DFT results

When a (311)-oriented CaMo2O4 surface (space group Fd-3m, #227) (outermost layer 2 O (out of 3 O), subsurface O and, on the other side, outermost layer O (out of 3 O), subsurface Mo) is calculated with r²SCAN+U, the averaged surface energy E_surf is 1.52 J m-2, the occupied surface-state level above the bulk VBM is 0.57 eV, the bulk CBM minus lowest unoccupied surface-state energy is 1.19 eV and the mean tensile surface stress τ (in-plane average) is 1.2 N/m. When amorphous In0.71Al0.22Zn0.07O1.46 is calculated with r²SCAN+rVV10 (remark: a learned potential made the glass), the κ_min (Cahill-Pohl, 300 K) is 0.96 W m-1 K-1, the high-temperature minimum thermal conductivity (Cahill model) is 1.1 W m-1 K-1, the longitudinal sound speed cL is 5.33 km s⁻¹ and the transverse sound velocity is 2.66 km s⁻¹.